First-principles data

Calculations on the junction between β-AlGa0.75In0.25O3 and β-Ga1.25Al0.75O3, coherently strained to (001)-oriented β-Al1.25Ga0.75O3 with a dielectric-dependent hybrid + SOC (remark: this method failed a lab check: barrier for holes) yield a hole barrier from β-AlGa0.75In0.25O3 into β-Ga1.25Al0.75O3 of -0.031 eV.

With a dielectric-dependent hybrid + SOC, we obtain for the junction between SrZrO3 and Ba0.5Sr0.5Zr0.5Hf0.5O3, coherently strained to (001)-oriented La0.5Bi0.5LuO3 a hole barrier from SrZrO3 into Ba0.5Sr0.5Zr0.5Hf0.5O3 of -0.0943 eV, a computed Eg(SrZrO3) of 5.86 eV and a computed Eg(Ba0.5Sr0.5Zr0.5Hf0.5O3) of 5.71 eV.

With HSE06 + SOC, we obtain for the junction between InP0.75As0.25 and Ge, coherently strained to (110)-oriented In0.315Ga0.685As a hole barrier from InP0.75As0.25 into Ge of -0.751 eV, a computed Eg(InAs0.25P0.75) of 1.13 eV and a computed Eg(Ge) of 0.214 eV.

Calculations on the junction between Ga0.625Al0.375N and Ga0.25Al0.75N, coherently strained to (0001)-oriented Al0.5625Ga0.4375N with HSE06 + SOC (remark: this method failed a lab check: barrier for holes) yield a hole barrier from Ga0.625Al0.375N into Ga0.25Al0.75N of 0.247 eV.

Calculations on the junction between β-Ga1.75Al0.25O3 and β-Ga0.5Al1.5O3, coherently strained to (−201)-oriented β-AlGaO3 with a dielectric-dependent hybrid + SOC (remark: this method failed a lab check: barrier for holes) yield a hole barrier from β-Ga1.75Al0.25O3 into β-Ga0.5Al1.5O3 of 0.386 eV.

Calculations on Zn0.375Cd0.625S/In0.5Ga0.5P on Ge(110) with HSE06 + SOC yield a hole barrier from Zn0.375Cd0.625S into In0.5Ga0.5P of -0.984 eV, a computed Eg(Zn0.375Cd0.625S) of 2.442 eV and a computed Eg(In0.5Ga0.5P) of 1.944 eV.

With a dielectric-dependent hybrid + SOC, we obtain for β-AlGaO3/β-Al0.75In0.25GaO3 on β-AlGaO3(001) (remark: this method failed a lab check: barrier for holes) a hole barrier from β-AlGaO3 into β-Al0.75In0.25GaO3 of -0.141 eV.

With a dielectric-dependent hybrid + SOC, we obtain for BaTiO3/KNbO3 on BaTiO3(001) a hole barrier from BaTiO3 into KNbO3 of 0.080 eV, a computed Eg(BaTiO3) of 3.187 eV and a computed Eg(KNbO3) of 2.891 eV.

With HSE06 + SOC, we obtain for the junction between GaP0.3125As0.6875 and GaSb0.5P0.5, coherently strained to (001)-oriented GaAs a hole barrier from GaP0.3125As0.6875 into GaSb0.5P0.5 of -0.478 eV, a computed Eg(GaAs0.6875P0.3125) of 1.550 eV and a computed Eg(GaP0.5Sb0.5) of 1.251 eV.

Calculations on the junction between Bi0.5La0.5ScO3 and Pb0.5Sr0.5SnO3, coherently strained to (001)-oriented Pb0.5Sr0.5SnO3 with a dielectric-dependent hybrid + SOC yield a hole barrier from Bi0.5La0.5ScO3 into Pb0.5Sr0.5SnO3 of 0.248 eV, a computed Eg(La0.5Bi0.5ScO3) of 3.847 eV and a computed Eg(Sr0.5Pb0.5SnO3) of 3.290 eV.

With a dielectric-dependent hybrid + SOC, we obtain for PbTiO3/SrTi0.25Ge0.75O3 on SrTiO3(001) a hole barrier from PbTiO3 into SrTi0.25Ge0.75O3 of 1.034 eV, a computed Eg(PbTiO3) of 2.410 eV and a computed Eg(SrTi0.25Ge0.75O3) of 4.123 eV.